{"compound": "Hf2Cu2Ga", "space_group": "P4/mbm", "method": "DFT-r2SCAN", "quadrupole coupling size (Cu) [MHz]": 13.3, "highest NQR line (Cu) [MHz]": 7.64, "field gradient Vzz (Ga) [×10²¹ V/m²]": 3.73, "field gradient's asymmetry (Ga)": 0.00, "quadrupole coupling size (Ga) [MHz]": 15.4, "highest NQR line (Ga) [MHz]": 7.72}
{"compound": "AsP3", "space_group": "Pm", "method": "r²SCAN+rVV10", "electron mass within layers [m_e]": 0.18, "electron density of states mass [m_e]": 0.24, "effective density of conduction states at 300 K [per cm³]": 2.9e+18, "distance to the next conduction band [eV]": 1.57, "hole mass [m_e]": 0.42, "hole mass within layers [m_e]": 0.36}
{"compound": "LaYCd2", "space_group": "Fm-3m", "method": "r²SCAN+SOC", "energy of formation [eV per atom]": -0.4}
{"compound": "NS2", "space_group": "Im-3", "method": "B3LYP", "calculated smallest direct gap [eV]": 1.364}
{"compound": "Y5CuW8O32", "space_group": "C2", "method": "DFT-r2SCAN", "nearest neighbours (W–O) [Å]": 1.75, "nearest neighbours (Cu–O) [Å]": 2.13, "nearest neighbours (Y–O) [Å]": 2.18}
{"compound": "3R-molybdenum diselenide", "space_group": "R3m", "method": "r²SCAN+rVV10 and r²SCAN", "largest longitudinal e [C/m²]": 0.54, "largest longitudinal d [pC/N]": 3.8, "largest shear d [pC/N]": 7.7, "size of hydrostatic d [pC/N]": 1.9, "largest longitudinal g [mV m/N]": 34.7, "largest thickness coupling k2 [%]": 1.1}
{"compound": "TiMnTe4", "space_group": "P-3m1", "system": "+3% biaxial strain parallel to (0001), zero out-of-plane strain", "method": "vdW-DF-cx", "density of states within about 0.2 eV of the Fermi level [states/eV per atom]": 0.645, "spin polarisation near the Fermi level [%]": 9.92, "largest spin moment on one atom [μB]": 3.168}
{"compound": "TlPb2LaS4", "space_group": "P2/m", "method": "r²SCAN+rVV10 shifted to the HSE06 gap", "refractive index at long wavelengths": 3.10, "electronic permittivity": 9.63, "refractive index at 589 nm": 3.54, "birefringence at long wavelengths": 0.064, "birefringence at 589 nm": 0.117, "onset of direct absorption at 1 per μm [eV]": 1.51}
{"compound": "MnAl2Te4", "space_group": "I-42m", "system": "[001], [110] shear strain component = +3.38%", "method": "DFT-HSE06", "mean distance to the nearest neighbour [Å]": 2.653, "shortest distance from Te to its first shell of neighbours [Å]": 2.635, "longest distance from Te to its first shell of neighbours [Å]": 2.769}
{"compound": "HfCuAl2", "space_group": "Cmcm", "method": "DFT-r2SCAN", "plasma frequency [eV]": 3.44, "rms Fermi velocity [×10⁵ m/s]": 3.39, "resistivity times mean free path [×10⁻¹⁶ Ω m²]": 15.8, "lowest plasma frequency [eV]": 3.16, "highest plasma frequency [eV]": 3.60, "resistivity times mean free path along best axis [×10⁻¹⁶ Ω m²]": 13.3}
{"compound": "CaPd3Bi", "space_group": "Imma", "method": "DFT-r2SCAN", "states at Fermi level with spin-orbit coupling [per eV per atom]": 0.35}
{"compound": "P63/mmc Ti2InN(0001) on Pnma CoB(001)", "method": "r²SCAN+rVV10", "work of separation [J/m²]": 6.59, "shortest distance across [Å]": 2.34, "contact potential [eV]": -0.47}